Formula, Symmetry, System, Method, Result
Li5Cu4P6, Immm, -, DFT-r2SCAN, electronic DOS at the Fermi energy 0.22 per eV per atom
AgGa2Al5, #139, -, DFT-r2SCAN, V_zz at the Ag nucleus -1.29 ×10²¹ V/m²; silver electric field gradient (EFG) asymmetry parameter 0.06; V_zz at the Ga nucleus 1.54 ×10²¹ V/m²; gallium electric field gradient (EFG) asymmetry parameter 0.17; magnitude of C_Q(Ga) 6.35 MHz; highest NQR transition frequency for Ga 3.19 MHz
Sr3Rh4Pb13, #223, -, DFT-r2SCAN, V_zz at the Sr nucleus 3.63 ×10²¹ V/m²; strontium electric field gradient (EFG) asymmetry parameter 0.00; magnitude of C_Q(Sr) 26.7 MHz; highest NQR transition frequency for Sr 4.46 MHz; V_zz at the Rh nucleus 2.65 ×10²¹ V/m²; rhodium electric field gradient (EFG) asymmetry parameter 0.00
ordered Ga0.4In0.4Al0.2N, #166, -, DFT-PBEsol, lowest q = 0 optical phonon frequency ν_opt (minus sign if imaginary) 82.90 cm⁻¹; mean clamped-ion dielectric constant 8.419; n_∞ (orientational average) 2.902
K2ReCl5F, #107, -, r2SCAN+rVV10, E above hull 25 meV atom⁻¹; atomization energy per atom 3.72 eV/atom; density 3.46 g cm⁻³; spin-orbit-corrected formation energy per atom -1.796 eV/atom
"zinc selenide (111)B/SrZn2P2(0001) junction, fit 2", -, -, r2SCAN+rVV10, work of separation (WoS) 1.02 J/m2; shortest nearest-neighbour distance across the interface 2.23 Å; interface dipole (ID) -0.692 eV
LaCr3(BO3)4, #155, -, r2SCAN+U, m(Cr) 2.43 μB
CoBrF, #12, -, DFT-HSE06, largest absolute integrated magnetization in any Co atomic sphere 2.60 μB
YIrSn3, #107, -, DFT-r2SCAN, minimum iridium–tin bond distance d_min 2.52 Å; minimum yttrium–tin bond distance d_min 3.41 Å
Hf4Mo, R-3m, -, DFT-HSE06, density of states within about 0.2 eV of the Fermi energy 0.558 states/eV per atom
RbLiSiF6, #149, "neutral O interstitial (O_i), 27-site supercell", DFT-HSE06, calculated largest energy gap near the Fermi level 6.696 eV; calculated electronic gap between occupied and empty levels 6.696 eV
YTiSbO6, #149, -, r2SCAN+rVV10, V/N 12 Å³/atom
HfZr2Pd4P4, #6, -, DFT-HSE06, calculated E_g^SOC 0.00 eV
Y2IrInC, #123, -, DFT-r2SCAN, incompressibility 112 GPa
(001) Co7Ni8Ga surface, #123, -, DFT-r2SCAN, surface energy σ 2.0 J/m2
Sr5CoP4, #65, -, DFT-r2SCAN, density 3.38 g cm⁻³; atomization energy per atom 3.75 eV/atom